DFT results

| crystal | symmetry | system | functional | remark | result | experimental value |
|---|---|---|---|---|---|---|
| Al8Zn5 | I4/m | - | r²SCAN | - | ρ_calc 4.47 g cm⁻³; energy above the convex hull of competing phases 45 meV per atom; atomization energy per atom 2.73 eV atom⁻¹; DOS at the Fermi level 0.33 per eV per atom | - |
| MnWSiS6 | P3m1 | - | r2SCAN+rVV10 | - | ρ_calc 4.65 g cm⁻³; energy above the convex hull of competing phases 46 meV per atom; atomization energy per atom 4.68 eV atom⁻¹ | - |
| AgGaY2 | Fm-3m | - | r²SCAN | - | ρ_calc 6.29 g cm⁻³; energy above the convex hull of competing phases 22 meV per atom; atomization energy per atom 4.01 eV atom⁻¹; DOS at the Fermi level 0.57 per eV per atom | - |
| Co7NiSi16 | Fm-3m | - | r²SCAN | - | ρ_calc 5.08 g cm⁻³; energy above the convex hull of competing phases -1 meV per atom; atomization energy per atom 5.10 eV atom⁻¹; DOS at the Fermi level 0.31 per eV per atom | - |
| Ca2Al2O5 | Ima2 | - | r²SCAN | - | ρ_calc 3.50 g cm⁻³; energy above the convex hull of competing phases -2 meV per atom; atomization energy per atom 6.15 eV atom⁻¹ | density 3480 kg/m³ (orthorhombic, prepared at 2500 MPa, X-ray density) |
| Mn2O7W | P21/c | - | r2SCAN+U+rVV10 | - | ρ_calc 6.47 g cm⁻³; energy above the convex hull of competing phases 46 meV per atom | - |
| amorphous Zr–La–O (19.5 at.% Zr, 16.6 at.% La and 63.9 at.% O) | - | - | r2SCAN+rVV10 | a learned potential made the glass | volumetric mass density 5.823 g cm⁻³; Young's modulus 100.093 GPa; average coordination number of the cations 6.548; average bond length d_avg 2.301 Å; formation energy per atom -3.722 eV atom⁻¹ | - |
| In2RuO6 | R-3m | - | r²SCAN | - | ρ_calc 6.60 g cm⁻³; energy above the convex hull of competing phases 271 meV per atom; atomization energy per atom 4.29 eV atom⁻¹ | - |
| Hf3TiO8 | P-1 | - | r²SCAN | - | ρ_calc 8.84 g cm⁻³; energy above the convex hull of competing phases 27 meV per atom; atomization energy per atom 7.53 eV atom⁻¹ | - |
| PbS2Sn | Pm | - | r2SCAN+rVV10 | - | ρ_calc 6.485 g cm⁻³; nearest-neighbor distance averaged over all atoms 2.642 Å; lattice parameter a 4.226 Å; length of lattice vector b 4.093 Å; length of lattice vector c 6.017 Å; interaxial angle β in the conventional cell 106.4 degrees | PbS2Sn (teallite, GeS type, Pnma): density 6.501 g/cm³ (298 K, X-ray diffraction) |
| CuOPdSe | P4/nmm | - | r²SCAN | - | ρ_calc 7.15 g cm⁻³ | - |
| Nb3Mo2B12 | R-3m | - | r²SCAN | - | ρ_calc 6.36 g cm⁻³; energy above the convex hull of competing phases 18 meV per atom; atomization energy per atom 6.74 eV atom⁻¹; DOS at the Fermi level 0.24 per eV per atom | - |
| Al4GaNb | P6322 | - | r²SCAN | - | ρ_calc 4.65 g cm⁻³; energy above the convex hull of competing phases 153 meV per atom; atomization energy per atom 4.11 eV atom⁻¹; DOS at the Fermi level 0.71 per eV per atom | - |
| AgS2Tl | P-1 | spin polarization neglected | r²SCAN | - | ρ_calc 6.05 g cm⁻³; atomization energy per atom 2.88 eV atom⁻¹ | - |
| LiHC2O2 | P-1 | - | r2SCAN+rVV10 | - | ρ_calc 1.87 g cm⁻³; energy above the convex hull of competing phases 162 meV per atom; atomization energy per atom 5.31 eV atom⁻¹ | - |
| amorphous AsTeS (atomic ratio As:Te:S = 13:56:31) | - | - | r2SCAN+rVV10 | a learned potential made the glass | density d 4.75 g cm⁻³ | - |
| amorphous InSnSe (atomic ratio In:Sn:Se = 19:11:70) | - | - | r2SCAN+rVV10 | a learned potential made the glass | density d 5.18 g cm⁻³ | - |
| amorphous Fe72B20W8 | - | - | r²SCAN | a learned potential made the glass | density d 8.68 g cm⁻³ | - |
| CrN2V | P-3m1 | - | revTPSS | - | ρ_calc 6.52 g cm⁻³; DOS at the Fermi level 0.48 per eV per atom | - |
| AgCK | C2/m | spin polarization neglected | r²SCAN | - | ρ_calc 3.49 g cm⁻³; atomization energy per atom 3.45 eV atom⁻¹; DOS at the Fermi level 0.043 per eV per atom | - |
| Au2F6O2 | P-31m | - | r2SCAN+rVV10 | - | ρ_calc 4.31 g cm⁻³; energy above the convex hull of competing phases 215 meV per atom; atomization energy per atom 2.59 eV atom⁻¹ | - |
| RuTeTi | F-43m | - | r²SCAN | - | ρ_calc 8.08 g cm⁻³; energy above the convex hull of competing phases 40 meV per atom; atomization energy per atom 5.10 eV atom⁻¹ | - |
| amorphous Zr–Al–Hf–O–N (18.4 at.% Zr, 11.9 at.% Al, 8 at.% Hf, 43.8 at.% O and 17.9 at.% N) | - | - | r2SCAN+rVV10 | a learned potential made the glass | density d 5.99 g cm⁻³ | - |
| BaO9Sr2Ti3 | P4/mmm | - | HSE | - | ρ_calc 5.504 g cm⁻³; nearest-neighbor distance averaged over all atoms 2.113 Å; lattice parameter a 3.923 Å; length of lattice vector c 11.77 Å; average distance from the Ti site to its 6 nearest neighbors 1.961 Å | - |
| ThNiSn | F-43m | - | r²SCAN | - | ρ_calc 9.63 g cm⁻³; energy above the convex hull of competing phases -107 meV per atom; atomization energy per atom 5.35 eV atom⁻¹ | - |
| Ce2CuGa3Pd4 | P-4m2 | - | GGA-PBEsol | - | ρ_calc 9.018 g cm⁻³; nearest-neighbor distance averaged over all atoms 2.612 Å; lattice parameter a 4.047 Å; length of lattice vector c 11.00 Å; average distance from the Ce site to its 16 nearest neighbors 3.269 Å | - |
| PmSn3U | C2/m | - | r²SCAN | - | ρ_calc 8.76 g cm⁻³; energy above the convex hull of competing phases 71 meV per atom; DOS at the Fermi level 0.48 per eV per atom | - |
| Cu2Zn7Ga2 | C2/m | - | r²SCAN | elastically unstable | ρ_calc 7.64 g cm⁻³ | - |
| BiBr6CsIn2 | R3 | - | HSE | - | ρ_calc 4.010 g cm⁻³; nearest-neighbor distance averaged over all atoms 3.026 Å; lattice parameter a 8.303 Å; length of lattice vector c 21.87 Å; average distance from the Bi site to its 6 nearest neighbors 2.884 Å | - |
| BaPdZn6 | P4/mmm | - | r²SCAN | elastically unstable | ρ_calc 6.64 g cm⁻³ | - |
| Mn5As2Te2 | P-4m2 | - | r2SCAN+rVV10 | - | ρ_calc 5.25 g cm⁻³; energy above the convex hull of competing phases 22 meV per atom; atomization energy per atom 3.62 eV atom⁻¹ | - |
| La3O6Tl | Cmc21 | - | r²SCAN | - | ρ_calc 7.15 g cm⁻³; energy above the convex hull of competing phases -3 meV per atom; atomization energy per atom 6.07 eV atom⁻¹ | - |